Computed values

Ga4N3Sb [P3m1, #156] was studied in rev-vdW-DF2, where its unit cell volume equals 123.7 Å³ and its number of formula units Z equals 1. IrNiSi2 [Pmn2_1, #31] was studied in r²SCAN, where its unit cell volume equals 106.2 Å³ and its number of atoms in the cell equals 8. Mg3WO6 [P2_1/c, #14] was studied in r²SCAN, where its unit cell volume equals 204.0 Å³ and its number of formula units Z equals 2. CuTi2Te4 [C2/m, #12] was studied in N12, where its unit cell volume equals 311.9 Å³ and its number of atoms in the cell equals 14. Within SevenNet-l3i5+D3(BJ) (machine-learned potential), GeSi2N4 [Cc, #9] is found to have a unit cell volume (Z = 4) of 284.0 Å³. HfZr2Ni4Ge2Si2 [Immm, #71] was studied in PET-OMat-S (machine-learned potential), where its unit cell volume equals 322.9 Å³ and its number of formula units Z equals 2. Within PBEsol, ordered NaZnGe0.5Sn0.5 [P-6m2, #187] is found to have a unit cell volume (6 atoms) of 122.5 Å³. body-centered tetragonal In was studied in PBE, where its unit cell volume (2 atoms) equals 55.59 Å³ and its volume per atom equals 27.80 Å³. MgCdW2O6 [Pmn2_1, #31] was studied in PBEsol, where its unit cell volume equals 216.4 Å³ and its number of formula units Z equals 2. Within rev-vdW-DF2, AuAsS [P21/m] is found to have a unit cell volume of 136.9 Å³, a number of formula units Z of 2 and a volume per atom of 22.81 Å³. Within LDA, hcp Cd [P6_3/mmc, #194] is found to have a unit cell volume of 39.88 Å³ and a number of atoms in the cell of 2. Within PET-OMat-S (machine-learned potential), Mg3NAs [Pnma, #62] is found to have a unit cell volume (20 atoms) of 306.6 Å³. Within r²SCAN+U, BiCoF6 [P-1] is found to have a unit cell volume (8 atoms) of 117.3 Å³. Within r²SCAN, NaBC [P-6m2] is found to have a unit cell volume (3 atoms) of 28.38 Å³. Within r²SCAN+rVV10, C18H11BF2N2O2 [P2_1, #4] is found to have a unit cell volume of 694.1 Å³ and a number of formula units Z of 2. HfZrW2C2N2 [C2/m] was studied in r²SCAN, where its unit cell volume equals 362.5 Å³ and its number of formula units Z equals 4. Within PET-OMat-S (machine-learned potential), LaEu2Al6Ge6 [P-31m] is found to have a unit cell volume (15 atoms) of 337.9 Å³. SrAg3In2 [P6_3/mmc, #194] was studied in r²SCAN, where its unit cell volume (Z = 2) equals 288.5 Å³. Within optB88-vdW, Ti6HfAl [P-6m2] is found to have a unit cell volume of 141.3 Å³ and a number of formula units Z of 1. Ca2CuInO3S [P4/nmm, #129] was studied in MACE-MPA-0 (machine-learned potential), where its unit cell volume equals 250.4 Å³ and its number of atoms in the cell equals 16. Within SevenNet-l3i5 (machine-learned potential), Hf3Ti2N5 [Immm, #71] is found to have a unit cell volume of 219.4 Å³ and a number of formula units Z of 2. Within PBEsol, Ta2V2TiC5 [I4/mmm, #139] is found to have a unit cell volume of 199.7 Å³ and a number of atoms in the cell of 20. Ti2AgAl3 [R-3m, #166] was studied in TM, where its unit cell volume (hexagonal axes) equals 287.5 Å³ and its number of atoms in the cell equals 18. Ca2PF [Pmmn] was studied in optB88-vdW, where its unit cell volume (Z = 2) equals 171.1 Å³ and its volume per atom equals 21.38 Å³.